Simulation summary

When SrP2O6 [P21/c, No. 14] is calculated with r2SCAN, the P 3p electron count per atom (filled states) is 1.1, the band center ε_3p − E_VBM of occupied P states is -5.21 eV, the O 2p electron count per atom (filled states) is 5.0 and the band center ε_2p − E_VBM of occupied O states is -2.52 eV.